Simulation summary

When La1 N2 Y1 [P4/mmm, #123] is calculated with r2SCAN, the unit cell volume is 67.00 Å³ and the number of formula units Z is 1.
We ran r²SCAN+rVV10 on Nd2 Pd3 Sb4 [Pnma, #62] and found that its unit cell volume (Z = 4) is 845.3 Å³ and its volume per atom is 23.48 Å³.
When S1 Se1 W1 [P$\bar{3}$m1, #164] is calculated with r²SCAN+D3(BJ), the unit cell volume (Z = 2) is 115.3 Å³ and the volume per atom is 19.22 Å³.
When Co2 Gd1 Ge1 Si1 [I4mm, #107] is calculated with PBE, the unit cell volume is 154.8 Å³ and the number of formula units Z is 2.
When Pb1 Te3 Tl4 [I4/mcm, #140] is calculated with MS2, the unit cell volume is 1003 Å³ and the number of formula units Z is 4.
When ordered Ta$_{0.5}$Nb$_{0.5}$Bi [Pc, #7] is calculated with PBEsol, the unit cell volume (8 atoms) is 178.9 Å³.
When Cs4 Se7 Si4 Te3 [P2$_{1}$3, #198] is calculated with r²SCAN+rVV10, the unit cell volume is 2726 Å³ and the number of formula units Z is 4.
When Hf2 S2 Se4 Sn1 [C2, #5] is calculated with r²SCAN+D3(BJ), the unit cell volume (18 atoms) is 450.7 Å³.
When Al1 Nb2 Pt4 Ti1 [R$\bar{3}$m, #166] is calculated with PET-OMat-S (machine-learned potential), the unit cell volume (hexagonal axes, Z = 3) is 392.9 Å³.
When Fe8 Ni3 Pt1 [P$\bar{3}$m1, #164] is calculated with MACE-MPA-0 (machine-learned potential), the unit cell volume (12 atoms) is 148.1 Å³ and the volume per atom is 12.34 Å³.
When Ga1 La1 Pt1 [I4$_{1}$md, #109] is calculated with r2SCAN, the unit cell volume is 281.6 Å³, the number of formula units Z is 4 and the volume per atom is 23.47 Å³.
We ran LDA on In3 Sn2 [P$\bar{3}$m1, #164] and found that its unit cell volume (5 atoms) is 137.8 Å³.
When TlH2PO4 [P-1] is calculated with r2SCAN, the unit cell volume is 839.7 Å³, the number of atoms in the cell is 64 and the volume per atom is 13.12 Å³.
When Al1 Ir2 Zn1 [Pm$\bar{3}$m, #221] is calculated with r2SCAN, the unit cell volume (Z = 4) is 215.8 Å³ and the volume per atom is 13.49 Å³.
We ran WC on Cu7 Nb1 [Fm$\bar{3}$m, #225] and found that its unit cell volume (Z = 4) is 393.7 Å³.
We ran PBEsol on zincblende ZnS and found that its unit cell volume is 153.7 Å³ and its number of atoms in the cell is 8.